Computed values

We ran optB88-vdW on NbN (space group Fm-3m) and found that its unit cell volume is 87.77 Å³ and its number of atoms in the cell is 8.
We ran SevenNet-0 (machine-learned potential) on La$_2$Ir$_2$Ni (space group C2/m) and found that its unit cell volume (Z = 2) is 217.2 Å³ and its volume per atom is 21.72 Å³.
We ran PBEsol on BaRu$_2$BiP (space group I4mm) and found that its unit cell volume is 223.7 Å³ and its number of atoms in the cell is 10.
We ran r2SCAN on RuSi (space group C2/m) and found that its unit cell volume (Z = 4) is 101.5 Å³ and its volume per atom is 12.69 Å³.
When Ag$_2$Cu$_3$NiSn$_2$ (space group Pm) is calculated with MACE-MPA-0 (machine-learned potential), the unit cell volume is 126.5 Å³ and the number of formula units Z is 1.
When CdV$_2$F$_{12}$ (space group I$\bar{4}$2d) is calculated with PBE+U, the unit cell volume is 1022 Å³ and the number of atoms in the cell is 60.
When MnCu$_2$Be (space group Fm$\bar{3}$m) is calculated with r2SCAN, the unit cell volume is 183.5 Å³ and the number of formula units Z is 4.
When MoCr2InB4 (space group Pmmm) is calculated with r2SCAN, the unit cell volume (8 atoms) is 79.87 Å³.
We ran PBEsol on CsYHgSe3 (space group Cmcm) and found that its unit cell volume is 730.4 Å³ and its number of formula units Z is 4.
When Ag$_{17}$CuIn$_9$Al$_9$O$_{36}$ (space group P3m1) is calculated with r2SCANh, the unit cell volume is 913.0 Å³, the number of atoms in the cell is 72 and the volume per atom is 12.68 Å³.
We ran PBEsol on Pd$_5$Sn (space group Cmmm) and found that its unit cell volume is 183.3 Å³ and its number of atoms in the cell is 12.
We ran PBE on hcp magnesium metal and found that its unit cell volume is 45.61 Å³ and its number of atoms in the cell is 2.
We ran r2SCAN+rVV10 on Mn$_5$C$_2$ (space group C2/c) and found that its unit cell volume (28 atoms) is 285.6 Å³.
We ran r2SCAN on MgSe$_2$ (space group Pnnm) and found that its unit cell volume is 139.4 Å³, its number of formula units Z is 2 and its volume per atom is 23.23 Å³.
When carbon dioxide (space group C2) is calculated with PET-OMat-S (machine-learned potential), the unit cell volume is 226.9 Å³ and the number of atoms in the cell is 24.
We ran PET-OMat-S (machine-learned potential) on Ge$_2$Pb$_5$C (space group Pmm2) and found that its unit cell volume is 227.7 Å³ and its number of atoms in the cell is 8.